Calculated properties

Compound  Space group  Functional  Mean longitudinal polar phonon [meV]
AgCd2GaS4  Pmn21  r2SCAN meta-GGA  35
orthorhombic barium calcium magnesium phosphide BaCaMgP2  Cmc21  r2SCAN+rVV10 and r2SCAN  33
monoclinic calcium hafnium sulfide Ca2Hf3S8  C2/m  r2SCAN meta-GGA  37
orthorhombic SrBi2Nb2O9  -  r2SCAN meta-GGA  62